scandium iridium silicide (ScIrSi2) (#62) was studied in r2SCAN meta-GGA, where its electric field gradient Vzz at Sc equals -2.28 ×10²¹ V/m², its EFG asymmetry parameter η at the Sc site equals 0.24, its magnitude of e²qQ/h at the Sc site equals 12.1 MHz and its max. NQR freq. (Sc) equals 2.58 MHz.
Within r2SCAN meta-GGA, intermetallic Hf2Au2In (#136) is found to have a real relative permittivity (n² − k²) at 633 nm of -0.25 and an imaginary part of the dielectric constant at a wavelength of 633 nm of 26.
intermetallic Cu4HgSn (#12) was studied in r2SCAN meta-GGA, where its density equals 10.59 g/cm³, its avg. NN distance rNN equals 2.600 angstrom, its unit cell dimension a equals 9.246 angstrom, its b-axis lattice constant equals 3.226 angstrom, its c lattice constant equals 6.436 angstrom and its conventional unit cell angle β equals 110.4 deg.
Within r2SCAN+U+rVV10, potassium cadmium nickel chloride (KCdNiCl6) (#5) is found to have a heat of formation of -1.2 eV per atom.